Computed values

## Ag5Se [P-62m]
r2SCAN results
first-neighbor distance r(Ag–Ag): 2.91 angstrom
minimum Ag–Se interatomic distance: 2.95 angstrom

## hexagonal ZrMn2 [P6_3/mmc]
r2SCAN results
remark: metallic, and in good metals electrons carry most of the heat
B/G: 1.07
longitudinal wave speed c_L: 5.34 km/s
transverse acoustic velocity: 3.44 km/s
average sound velocity: 3.78 km/s
characteristic Debye temperature Θ: 441 K
minimum lattice contribution to the thermal conductivity: 1.0 W/mK

## GdSi on Ge(110)
r2SCAN with HSE06 band edges results
remark: 4f levels left out
n-type Schottky barrier: 0.50 eV
p-type Schottky barrier: 0.15 eV

## P6222 TaGe2(0001) on Fm-3m VH2(111)
r2SCAN+rVV10 results
work of separation: 2.79 J m⁻²
shortest nearest-neighbour distance across the interface: 1.96 angstrom
work function difference (TaGe2 minus VH2): 0.0586 eV

## monoclinic Sr5LaN4 [C2/m]
r2SCAN results
cohesive energy (E_coh): 3.99 eV atom⁻¹
ρ: 4.37 g/cm^3

## rhombohedral SmAu3Al7 [R-3c], (0001) surface plane, top layer half a layer of Sm, then 3 Al
r2SCAN results
surface relaxation Δz of the outer Sm atoms (relative to the slab center, outward positive): -0.14 angstrom

## orthorhombic HgGeSe [Pmn2_1], negative charge carriers (e⁻)
HSE06+SOC results
peak thermoelectric power factor per relaxation time at 300 K: 7.1 ×10¹⁰ W/(m K² s)
peak thermoelectric power factor per relaxation time at 600 K: 26 ×10¹⁰ W/(m K² s)
peak thermoelectric power factor per relaxation time at 900 K: 54 ×10¹⁰ W/(m K² s)

## tetragonal Hf3Si [I4/mmm]
r2SCAN results
compression modulus: 123 GPa